Simulation summary

Q: What does r²SCAN give for monoclinic ordered LiSn<sub>0.5</sub>Si<sub>0.5</sub>S<sub>2</sub> (space group Cm)?
A: The V<sub>zz</sub>(Si) is 1.26 ×10²¹ V/m² and the asymmetry parameter of the electric field gradient at Si is 0.42.

Q: What does r²SCAN give for hexagonal Mg<sub>4</sub>RuIrSi<sub>2</sub> (space group P-6m2)?
A: The wavelength of the dip in R(λ) is 620 nm and the R<sub>min</sub> at the reflectivity dip is 46 %.

Q: What does r²SCAN give for NiAs-type vanadium monophosphide?
A: The Bader volume averaged over V sites is 9.5 Å3 and the Bader volume averaged over P sites is 18.5 Å3.

Task: estimate the r²SCAN result for monoclinic CuAlTeS (space group Cc).
Answer: m<sub>e</sub>* (DOS) 0.36 m_0, effective density of states for electrons at room temperature 5.5e+18 per cm³, gap to the next-higher conduction band 0.00 eV, hole effective mass 0.59 m_0, hole density-of-states effective mass 0.77 m_0 and valence band effective density of states N<sub>v</sub> at room temperature 1.7e+19 per cm³

Task: estimate the r²SCAN result for TiCu5Ga2 (space group P4/mmm).
Answer: C<sub>11</sub> 255 GPa, C<sub>12</sub> 49.1 GPa, C<sub>13</sub> 136 GPa, C<sub>33</sub> 169 GPa, C<sub>44</sub> 91.5 GPa and C<sub>66</sub> 6.2 GPa

Task: estimate the HSE result for monoclinic Cs<sub>2</sub>PaF<sub>7</sub> (space group C2/c).
Answer: calculated VBM–CBM gap 6.3 eV

Task: estimate the r²SCAN with HSE06 band edges result for a vacant oxygen site in rhombohedral ZnAl<sub>10</sub>O<sub>16</sub> (space group R3m) (Wyckoff position 9b at (0.19, 0.81, 0.02), most favourable chemical potential limit for the defect) (remark: further charges may be stable).
Answer: defect formation energy at the valence band maximum (q = +2) -4.07 eV, defect formation energy at the valence band maximum (q = +1) -1.03 eV and defect formation energy at the valence band maximum (q = 0) 2.38 eV

Q: What does r²SCAN and r²SCAN+rVV10 give for In2SiTe (space group I-42d)?
A: The static dielectric constant is 15.

Task: estimate the PBEsol+DMFT result for T′-lanthanum copper oxide (space group I4/mmm) (-1.5% (100) biaxial strain).
Answer: max. long-lived d moment (PM state) 0.159 μ_B, max. d-shell μ<sub>inst</sub> 0.735 μ_B and quasiparticle mass enhancement 1.496

Task: estimate the r²SCAN result for trigonal ScAlWO<sub>6</sub> (space group P-31c).
Answer: electron occupation of the 3d subshell per scandium atom 1.0, Sc 3d-band center vs. VBM (occupied states) -2.83 eV, electron occupation of the 3p subshell per aluminum atom 0.6, Al 3p-band center vs. VBM (occupied states) -3.92 eV, electron occupation of the 5d subshell per tungsten atom 3.0 and W 5d-band center vs. VBM (occupied states) -4.36 eV

Task: estimate the r²SCAN result for Li3AuGa2 (space group I41/amd).
Answer: CIE 1976 lightness 86, a* (CIELAB colour) -6, color parameter b* 31 and colour coordinate C* (CIELAB) 31

Task: estimate the r²SCAN+D3(BJ)-ATM result for triclinic C<sub>13</sub>H<sub>16</sub>Ru (space group P-1) (under an applied pressure of 4 GPa).
Answer: calculated VBM–CBM gap 3.4 eV